At the r²SCAN level, Y3Ga4Ge2 in P-62m shows a CIELAB lightness L* of 80, a CIELAB a* of 6, a CIELAB yellow-blue coordinate b* of -2 and a chroma in the CIE L*a*b* colour space of 6.
At the r²SCAN level, Zr<sub>5</sub>Sn<sub>2</sub>Si<sub>2</sub> in Cmce shows a CIELAB lightness L* of 74, a CIELAB a* of -1, a CIELAB yellow-blue coordinate b* of 2 and a chroma in the CIE L*a*b* colour space of 2.
At the r²SCAN level, FePd<sub>2</sub> in Immm shows a CIELAB lightness L* of 85, a CIELAB a* of -1, a CIELAB yellow-blue coordinate b* of 1 and a chroma in the CIE L*a*b* colour space of 1.
According to r²SCAN, Mg<sub>2</sub>Pd<sub>3</sub>Hg in Cmmm has a CIELAB lightness L* of 81, a CIELAB a* of 3, a CIELAB yellow-blue coordinate b* of 7 and a chroma in the CIE L*a*b* colour space of 8.
At the r2SCAN+rVV10 level, ZnIn<sub>2</sub>Bi in R3m shows a CIELAB lightness L* of 89, a CIELAB a* of -3, a CIELAB yellow-blue coordinate b* of 1 and a chroma in the CIE L*a*b* colour space of 3.
At the r²SCAN level, Pt<sub>5</sub>Au in C2/m shows a CIELAB lightness L* of 89, a CIELAB a* of 0.00, a CIELAB yellow-blue coordinate b* of 4 and a chroma in the CIE L*a*b* colour space of 4.
According to r²SCAN, Sc2RuGa2 in C2/m has a CIELAB lightness L* of 77, a CIELAB a* of 2, a CIELAB yellow-blue coordinate b* of 4 and a chroma in the CIE L*a*b* colour space of 5.
At the r²SCAN level, CaCoP in P2<sub>1</sub>3 shows a CIELAB lightness L* of 78, a CIELAB a* of -4, a CIELAB yellow-blue coordinate b* of -2 and a chroma in the CIE L*a*b* colour space of 4.